Computed values

| crystal | space group | method | result |
|---|---|---|---|
| Au₄SnSb | #216 | r2SCAN | unscreened Drude plasma energy 5.04 eV; lowest bulk plasmon energy 11.91 eV; fraction of incident sunlight absorbed by an opaque specimen 38 %; visible light transmission (VLT) through a 10 nm film 19 %; average interband contribution to Im(ε) in the 800–2500 nm range 42 |
| ZrPt₂Zn₂ | #139 | r2SCAN | unscreened Drude plasma energy 5.27 eV; minimum Drude plasma frequency over polarization directions 3.85 eV; lowest bulk plasmon energy 13.19 eV; plasmonic quality factor −ε1/ε2 at 633 nm 0.08; fraction of incident sunlight absorbed by an opaque specimen 40 %; visible light transmission (VLT) through a 10 nm film 29 % |
| WCrNiIr | #47 | r2SCAN | unscreened Drude plasma energy 5.17 eV; minimum Drude plasma frequency over polarization directions 4.84 eV; lowest bulk plasmon energy 16.01 eV; fraction of incident sunlight absorbed by an opaque specimen 36 %; visible light transmission (VLT) through a 10 nm film 9 %; bandwidth of hyperbolic dispersion 0.00 eV |
| La₄Ni₃Sb₈ | #115 | r2SCAN+rVV10 | unscreened Drude plasma energy 3.37 eV; minimum Drude plasma frequency over polarization directions 0.89 eV; lowest bulk plasmon energy 14.46 eV; fraction of incident sunlight absorbed by an opaque specimen 44 %; visible light transmission (VLT) through a 10 nm film 41 %; bandwidth of hyperbolic dispersion 0.00 eV |
| Ca₃Pd₇P₂ | #65 | r2SCAN | unscreened Drude plasma energy 3.64 eV; minimum Drude plasma frequency over polarization directions 3.52 eV; lowest bulk plasmon energy 10.79 eV; plasmonic quality factor −ε1/ε2 at 633 nm 0.17; fraction of incident sunlight absorbed by an opaque specimen 41 %; visible light transmission (VLT) through a 10 nm film 30 % |
| Rh₃In₂Sb | #63 | r2SCAN | unscreened Drude plasma energy 4.23 eV; minimum Drude plasma frequency over polarization directions 2.94 eV; lowest bulk plasmon energy 14.23 eV; plasmonic quality factor −ε1/ε2 at 633 nm 0.35; fraction of incident sunlight absorbed by an opaque specimen 40 %; visible light transmission (VLT) through a 10 nm film 31 % |
| Ag₂AuAl | #129 | r2SCAN | unscreened Drude plasma energy 7.33 eV; minimum Drude plasma frequency over polarization directions 6.87 eV; plasmonic quality factor −ε1/ε2 at 633 nm 0.88; fraction of incident sunlight absorbed by an opaque specimen 23 %; visible light transmission (VLT) through a 10 nm film 23 %; bandwidth of hyperbolic dispersion 0.00 eV |
| Gd₃RhAl₃Ge₂ | #189 | r2SCAN | unscreened Drude plasma energy 2.46 eV; lowest bulk plasmon energy 15.12 eV; fraction of incident sunlight absorbed by an opaque specimen 51 %; visible light transmission (VLT) through a 10 nm film 23 %; bandwidth of hyperbolic dispersion 0.00 eV; average interband contribution to Im(ε) in the 800–2500 nm range 16 |
| MgZrInAl | #47 | r2SCAN | unscreened Drude plasma energy 4.85 eV; minimum Drude plasma frequency over polarization directions 4.46 eV; lowest bulk plasmon energy 14.03 eV; fraction of incident sunlight absorbed by an opaque specimen 46 %; visible light transmission (VLT) through a 10 nm film 21 %; bandwidth of hyperbolic dispersion 0.00 eV |
| Ca₂AgSn₂ | #12 | r2SCAN | unscreened Drude plasma energy 3.21 eV; minimum Drude plasma frequency over polarization directions 2.66 eV; lowest bulk plasmon energy 12.12 eV; fraction of incident sunlight absorbed by an opaque specimen 52 %; visible light transmission (VLT) through a 10 nm film 24 %; bandwidth of hyperbolic dispersion 0.12 eV |
| Pd₂Au₅In | #55 | r2SCAN | unscreened Drude plasma energy 5.09 eV; minimum Drude plasma frequency over polarization directions 4.89 eV; plasmonic quality factor −ε1/ε2 at 633 nm 0.75; fraction of incident sunlight absorbed by an opaque specimen 30 %; visible light transmission (VLT) through a 10 nm film 34 %; bandwidth of hyperbolic dispersion 0.00 eV |
| TiTaSe₄ | #12 | r2SCAN+rVV10 | unscreened Drude plasma energy 3.47 eV; minimum Drude plasma frequency over polarization directions 1.23 eV; lowest bulk plasmon energy 20.48 eV; fraction of incident sunlight absorbed by an opaque specimen 59 %; visible light transmission (VLT) through a 10 nm film 59 %; bandwidth of hyperbolic dispersion 0.22 eV |
| Mg₂Rh₃P | #166 | r2SCAN | unscreened Drude plasma energy 3.98 eV; minimum Drude plasma frequency over polarization directions 3.05 eV; lowest bulk plasmon energy 15.37 eV; plasmonic quality factor −ε1/ε2 at 633 nm 0.01; fraction of incident sunlight absorbed by an opaque specimen 40 %; visible light transmission (VLT) through a 10 nm film 18 % |
| BaSnSb | P-6m2 | r2SCAN+rVV10 | unscreened Drude plasma energy 4.05 eV; lowest bulk plasmon energy 10.75 eV; fraction of incident sunlight absorbed by an opaque specimen 50 %; bandwidth of hyperbolic dispersion 0.00 eV; average interband contribution to Im(ε) in the 800–2500 nm range 16 |
| Zr₄In₂BN | #164 | r2SCAN | unscreened Drude plasma energy 3.33 eV; minimum Drude plasma frequency over polarization directions 2.03 eV; lowest bulk plasmon energy 7.23 eV; fraction of incident sunlight absorbed by an opaque specimen 46 %; visible light transmission (VLT) through a 10 nm film 26 %; bandwidth of hyperbolic dispersion 0.00 eV |
| CrNb₂Se₄ | #12 | r2SCAN | unscreened Drude plasma energy 1.24 eV; minimum Drude plasma frequency over polarization directions 0.88 eV; lowest bulk plasmon energy 21.17 eV; fraction of incident sunlight absorbed by an opaque specimen 60 %; visible light transmission (VLT) through a 10 nm film 38 %; bandwidth of hyperbolic dispersion 0.00 eV |
| MnPdCu₂ | #123 | r2SCAN | unscreened Drude plasma energy 5.56 eV; minimum Drude plasma frequency over polarization directions 5.45 eV; plasmonic quality factor −ε1/ε2 at 633 nm 0.09; fraction of incident sunlight absorbed by an opaque specimen 36 %; visible light transmission (VLT) through a 10 nm film 19 %; bandwidth of hyperbolic dispersion 0.00 eV |
| Y₄Ga₆Al₇ | #229 | r2SCAN | unscreened Drude plasma energy 4.25 eV; lowest bulk plasmon energy 14.49 eV; plasmonic quality factor −ε1/ε2 at 633 nm 0.50; fraction of incident sunlight absorbed by an opaque specimen 31 %; visible light transmission (VLT) through a 10 nm film 14 %; average interband contribution to Im(ε) in the 800–2500 nm range 55 |
| Mg₂Zr₂C | #166 | r2SCAN | unscreened Drude plasma energy 3.29 eV; minimum Drude plasma frequency over polarization directions 2.57 eV; lowest bulk plasmon energy 13.96 eV; plasmonic quality factor −ε1/ε2 at 633 nm 0.90; fraction of incident sunlight absorbed by an opaque specimen 36 %; visible light transmission (VLT) through a 10 nm film 29 % |
| ZrIn₃ | #221 | r2SCAN | unscreened Drude plasma energy 6.53 eV; lowest bulk plasmon energy 12.82 eV; fraction of incident sunlight absorbed by an opaque specimen 35 %; visible light transmission (VLT) through a 10 nm film 21 %; average interband contribution to Im(ε) in the 800–2500 nm range 31 |
| Ti₂MnCo | #225 | r2SCAN | unscreened Drude plasma energy 3.17 eV; lowest bulk plasmon energy 10.18 eV; fraction of incident sunlight absorbed by an opaque specimen 42 %; visible light transmission (VLT) through a 10 nm film 13 %; average interband contribution to Im(ε) in the 800–2500 nm range 38 |
| Pd₃Se₄ | #227 | r2SCAN | unscreened Drude plasma energy 2.82 eV; lowest bulk plasmon energy 5.49 eV; plasmonic quality factor −ε1/ε2 at 633 nm 0.28; fraction of incident sunlight absorbed by an opaque specimen 41 %; visible light transmission (VLT) through a 10 nm film 28 %; average interband contribution to Im(ε) in the 800–2500 nm range 36 |
| Zr4GaGe3 | Pm | r2SCAN | unscreened Drude plasma energy 3.08 eV; minimum Drude plasma frequency over polarization directions 2.43 eV; lowest bulk plasmon energy 17.23 eV; fraction of incident sunlight absorbed by an opaque specimen 48 %; visible light transmission (VLT) through a 10 nm film 27 %; bandwidth of hyperbolic dispersion 0.00 eV |
| Ca₂Pt₆SiB | #166 | r2SCAN | unscreened Drude plasma energy 3.62 eV; minimum Drude plasma frequency over polarization directions 3.49 eV; plasmonic quality factor −ε1/ε2 at 633 nm 0.00; fraction of incident sunlight absorbed by an opaque specimen 44 %; visible light transmission (VLT) through a 10 nm film 23 %; bandwidth of hyperbolic dispersion 0.00 eV |